{"formula": "Pa3UN7", "sg": "Cmcm", "xc": "r2SCAN shifted to the HSE06 gap", "refractive index at 589 nm for light polarized along a": 3.33, "refractive index along the b axis at 589 nm": 3.31, "refractive index at 589 nm for light polarized along c": 3.31}
{"formula": "Nb3Pb/3C-SiC(110) metal-semiconductor junction", "xc": "r2SCAN with HSE06 band edges", "remark": "this method failed its lab check", "Schottky barrier Φn [eV]": 0.18, "Schottky barrier Φp [eV]": 2.05}
{"formula": "K2ScHCl6", "sg": "No. 12", "xc": "HSE06", "calculated Eg^dir [eV]": 5.38, "calculated Eg (with SOC) [eV]": 5.37}
{"formula": "PtAg3", "sg": "No. 221", "xc": "rSCAN", "power reflection coefficient at 589 nm [%]": 60.84, "index of refraction n for 589 nm light": 1.831, "absorption index k at 589 nm": 3.269, "index of refraction n for 193 nm light": 1.141, "absorption index k at 193 nm": 1.339}
{"formula": "La4Ag2S", "sg": "No. 12", "xc": "r2SCAN", "elastic stiffness constant C46 [GPa]": 4.8}
{"formula": "TiSnO4", "sg": "Cm", "case": "interstitial Sn", "xc": "DD-RSH-CAM", "(3+/4+) defect level above the top of the valence band [eV]": 3.39, "(3+/4+) defect level below the bottom of the conduction band [eV]": 1.46}
{"formula": "TiV2Co9", "sg": "No. 123", "xc": "PBEsol", "density of states within about 0.4 eV of the Fermi energy [states/eV per atom]": 1.126}
{"formula": "double perovskite Ba2ZnReO6", "xc": "r2SCAN", "remark": "has imaginary modes", "maximum imaginary frequency in the phonon spectrum (given as negative) [cm⁻¹]": -427}
{"formula": "Zr6CN", "sg": "No. 163", "xc": "r2SCAN", "E_form [eV per atom]": -0.7}
{"formula": "Sc2FeZn", "sg": "P4/mmm", "xc": "r2SCAN", "V/N [Å^3/atom]": 18}
{"formula": "GdSi3N5", "sg": "P212121", "xc": "r2SCAN", "average QTAIM atomic volume of Gd [Å^3]": 15.9, "average QTAIM atomic volume of Si [Å^3]": 3.1, "average QTAIM atomic volume of N [Å^3]": 15.5}
{"formula": "copper germanate", "sg": "No. 14", "case": "temperature: 300 K", "xc": "r2SCAN", "median phonon MFP for thermal transport [nm]": 49, "median phonon group velocity (heat-carrying modes) [km s⁻¹]": 3.1, "median phonon scattering time for heat-carrying modes [ps]": 14}
{"formula": "SbB2O4F", "sg": "No. 145", "case": "temperature: 300 K", "xc": "r2SCAN", "lattice heat conductivity [W m⁻¹ K⁻¹]": 2.7, "lattice thermal conductivity κl in the absence of isotopic disorder [W m⁻¹ K⁻¹]": 2.7, "lattice thermal conductivity at a grain size of 100 nm [W m⁻¹ K⁻¹]": 2.0, "thermal diffusivity of the lattice [mm²/s]": 1.2, "CV per unit volume [MJ/(m³ K)]": 2.32, "heat-capacity-weighted anharmonic linewidth-to-frequency ratio in percent": 1.9}
{"formula": "ruthenium diarsenide (010) [Pnnm]/silicon(110) [Fd-3m] stack, coincidence cell 3", "xc": "r2SCAN+rVV10 with HSE06 band edges", "hole barrier from RuAs2 into Si [eV]": -0.635, "electron barrier from Si into RuAs2 [eV]": -0.753}
{"formula": "HgGaSeBr", "sg": "P3m1", "xc": "HSE06", "calculated Eg^dir [eV]": 2.38, "calculated Eg (with SOC) [eV]": 1.54, "calculated SOC-corrected minimum direct gap [eV]": 2.36}
{"formula": "CaIn2", "sg": "No. 194", "xc": "r2SCAN", "remark": "without LO-TO splitting", "ω_max(Γ) [cm⁻¹]": 192}
{"formula": "Co2Nb9S6", "sg": "No. 189", "xc": "r2SCAN", "relative change in magnetic moment per unit volumetric strain, (dM/M)/(dV/V)": 1.46, "hydrostatic bulk modulus [GPa]": 121}
{"formula": "CsRbSb2Se4", "sg": "No. 5", "xc": "r2SCAN+rVV10", "per-atom electron population of the occupied Cs(5p) states": 6.0, "band center ε_5p − E_VBM of occupied Cs states [eV]": -7.82, "per-atom electron population of the occupied Rb(4p) states": 6.0, "band center ε_4p − E_VBM of occupied Rb states [eV]": -10.66, "per-atom electron population of the occupied Sb(5s) states": 1.8, "band center ε_5s − E_VBM of occupied Sb states [eV]": -8.31}
{"formula": "CrTi2HfC4", "sg": "No. 8", "xc": "WC", "magnetization M [μ_B/atom]": 0.1}
{"formula": "Mn3Co", "sg": "No. 63", "xc": "r2SCAN", "V/N [Å^3/atom]": 13}
{"formula": "La2CuN2F2", "sg": "I4/mmm", "case": "at 600 K", "xc": "r2SCAN", "ω at 50% κph accumulation [cm⁻¹]": 73, "ω at 90% κph accumulation [cm⁻¹]": 248}
{"formula": "Mg2I3Br", "sg": "C2/m", "xc": "r2SCAN+rVV10", "ΔE_hull [meV/atom]": 12, "cohesive energy per atom [eV per atom]": 2.91, "theoretical density [g/cm^3]": 4.28, "formation energy with SOC [eV per atom]": -1.318}
{"formula": "ZrTi3Sb2P2", "sg": "P3m1", "xc": "r2SCAN", "superconducting transition temperature for μ* = 0.10 [K]": 0.00, "superconducting transition temperature for μ* = 0.16 [K]": 0.00}
{"formula": "HfMnFe6Al4", "sg": "No. 12", "xc": "r2SCAN", "remark": "doubtful: it relaxed to a cell whose proportions differ from the given one's by over 8%", "calculated band gap [eV]": 0.0}